DFT results

Cs4Na3Ac7O14 (P3m1) by r2SCAN meta-GGA => net moment 0.00 μB/formula unit
α-cesium perrhenate (I4₁/amd, tetragonal) by r2SCAN meta-GGA => net moment 0.00 μB/formula unit
SrScCrO₄ (Pnma, orthorhombic) by PBE+U => net moment 0.00 μB/formula unit
bismuth oxide (Bi₂O₃) (Pc, monoclinic) by r2SCAN meta-GGA => net moment 0.00 μB/formula unit
K₂Tl₃I₅ (C2/m, monoclinic) by r2SCAN+rVV10 => net moment 0.00 μB/formula unit
full-Heusler MnNi₂Sn by r2SCAN+rVV10 => net moment 4.44 μB/formula unit
K₂Mo₉Se₉ (P6₃/m, hexagonal) by r2SCAN meta-GGA => net moment 0.00 μB/formula unit
KBiCrCl₆ (C2/c, monoclinic) by r2SCAN+U+rVV10 => net moment 4.00 μB/formula unit
Cd2MnPN4 (Fmm2) by HISS => net moment 0.00 μB/formula unit
KRbU₂O₆ (Fm3̄m, cubic) by HLE16 (remark: other calculations of this phase find no net moment) => net moment 2.00 μB/formula unit
Gd₄O₂N₂Se (R3̄m, rhombohedral) by r2SCAN meta-GGA => net moment 0.00 μB/formula unit
K₃BiCl₆ (P2₁/c, monoclinic) by HSEsol => net moment 0.00 μB/formula unit
Ca₇F₁₂ (P1̄, triclinic) by r2SCAN+rVV10 => net moment 0.00 μB/formula unit
MgC2O4 (P21/c) by DFT (PBE) => net moment 0.00 μB/formula unit
CrMoSi₃C₅ (R3m, rhombohedral) by DFT (PBEsol) (remark: another spin order may be lower) => net moment 2.01 μB/formula unit
Rh₅Co (P4/mmm, tetragonal) by MS1 => net moment 0.38 μB/formula unit